[DFT-r2SCAN] orthorhombic LaMgSc2 (Immm): site-averaged Sc spin moment (incl. induced contributions) = 0.42 μ_B
[DFT-r2SCAN] monoclinic Mn2Na2Se6Ti (C2/m): site-averaged Mn spin moment (incl. induced contributions) = 4 μ_B
[r2SCAN+U] tetragonal Ag3F7Ni2 (I4/mmm): site-averaged Ni spin moment (incl. induced contributions) = 2 μ_B
[r2SCAN+U] monoclinic CuHO5SeTl (P21/m): site-averaged Cu spin moment (incl. induced contributions) = 1 μ_B
[r2SCAN+U] Suzuki-type Cl8Li6V: site-averaged V spin moment (incl. induced contributions) = 3 μ_B
[DFT-r2SCAN] Bi2FeSbO8 (Cmmm): site-averaged Fe spin moment (incl. induced contributions) = 4.07 μ_B
[DFT-r2SCAN] trigonal Mn2MoO9Sr3 (P-3m1): site-averaged Mn spin moment (incl. induced contributions) = 3.97 μ_B
[DFT-r2SCAN] double perovskite FeO6SbSr2 (P21/c): site-averaged Fe spin moment (incl. induced contributions) = 4.92 μ_B
[r2SCAN+U] rhombohedral C2CaO6V (R-3): site-averaged V spin moment (incl. induced contributions) = 3 μ_B
[r2SCAN+U] tetragonal F6FeLi2 (P42/mnm): site-averaged Fe spin moment (incl. induced contributions) = 4 μ_B
[DFT-r2SCAN] rhombohedral SiB6 (silicon hexaboride) (R-3m): site-averaged Si spin moment (incl. induced contributions) = 0.55 μ_B
[DFT-r2SCAN] orthorhombic Co2SiZr (Cmcm): site-averaged Co spin moment (incl. induced contributions) = 1.06 μ_B